First-principles data

Calculations on CdIn4P4Se (R3m) with r2SCAN+rVV10 yield an electron density-of-states effective mass of 0.080 m₀, an effective density of states in the conduction band at 300 K of 5.7e+17 per cm³, an energy distance from the lowest conduction band to the next of 0.62 eV, a hole mass of 0.70 m₀, an effective hole mass for density of states calculations of 1.4 m₀ and a hole effective density of states (Nv) at 300 K of 4.1e+19 per cm³.

With r²SCAN, we obtain for CoAg6 (R-3m) (remark: doubtful: it includes the strain energy of another functional's geometry) a formation energy of 0.15 eV atom⁻¹.

With r2SCAN+rVV10, we obtain for O6SiSnZr (Imma) a calculated band gap Eg of 3.92 eV.

With r2SCAN+rVV10, we obtain for LuTe2Tl (R-3m) a volume of 33.0 Å3/atom.

Calculations on 2H-S2V with r2SCAN+rVV10 yield an electron occupation of the 3d subshell per vanadium atom of 3.8, a V 3d-band center vs. VBM (occupied states) of -2.73 eV, an electron occupation of the 3p subshell per sulfur atom of 4.4 and a S 3p-band center vs. VBM (occupied states) of -3.32 eV.

With r²SCAN, we obtain for Fe2S4Tl3 (Pnma) a magnitude of the Fe spin magnetic moment with spin-orbit coupling of 3.32 μ_B.

Calculations on Cl4GaHg2Li (Fddd) with r2SCAN+rVV10 yield a mean Li Bader volume of 3.8 Å3, a mean Hg Bader volume of 41.4 Å3, a mean Ga Bader volume of 10.6 Å3 and a mean Cl Bader volume of 32.4 Å3.

Calculations on C3H8INO2 (P21/c) with r2SCAN+rVV10 yield an electron occupation of the 2p subshell per nitrogen atom of 3.9, a N 2p-band center vs. VBM (occupied states) of -8.08 eV, an electron occupation of the 5p subshell per iodine atom of 5.7 and an I 5p-band center vs. VBM (occupied states) of -0.46 eV.

With r²SCAN, we obtain for Ca2Pd6Sb3 (P-62m) an intensity reflection coefficient at 450 nm of 57 %, an intensity reflection coefficient at 550 nm of 56 %, an intensity reflection coefficient at 633 nm of 54 % and an intensity reflection coefficient at 650 nm of 53 %.

Calculations on La6MgSi2 (Immm) with r²SCAN yield a mean La Bader volume of 32.1 Å3, a mean Mg Bader volume of 34.2 Å3 and a mean Si Bader volume of 31.0 Å3.

With r2SCAN+rVV10, we obtain for GaLa4Te3 (P2/c) a density of states at the Fermi level with spin-orbit coupling of 0.38 per eV per atom.

Calculations on electrons in the conduction band of Co3O6Y (C2/m) with HSE06+SOC yield a largest ratio of power factor to scattering time at 300 K of 29 ×10¹⁰ W/(m K² s), a largest ratio of power factor to scattering time at 600 K of 60 ×10¹⁰ W/(m K² s) and a largest ratio of power factor to scattering time at 900 K of 72 ×10¹⁰ W/(m K² s).